compound	symmetry	theory	result
C-type lanthanum oxide	-	r2SCAN	directionally averaged linear thermal expansion coefficient αL at 1000 K 8.6 ×10⁻⁶ K⁻¹; directionally averaged linear thermal expansion coefficient αL at 1300 K 8.7 ×10⁻⁶ K⁻¹
Sr5V3O13	P63/m	r2SCAN	directionally averaged linear thermal expansion coefficient αL at 100 K 6.8 ×10⁻⁶ K⁻¹; directionally averaged linear thermal expansion coefficient αL at 200 K 10.2 ×10⁻⁶ K⁻¹; directionally averaged linear thermal expansion coefficient αL at 300 K 11.4 ×10⁻⁶ K⁻¹; directionally averaged linear thermal expansion coefficient αL at 400 K 12.0 ×10⁻⁶ K⁻¹; directionally averaged linear thermal expansion coefficient αL at 500 K 12.4 ×10⁻⁶ K⁻¹; directionally averaged linear thermal expansion coefficient αL at 700 K 12.7 ×10⁻⁶ K⁻¹
η-Co3Mo3C	-	r2SCAN	directionally averaged linear thermal expansion coefficient αL at 1000 K 10.1 ×10⁻⁶ K⁻¹; directionally averaged linear thermal expansion coefficient αL at 1300 K 10.2 ×10⁻⁶ K⁻¹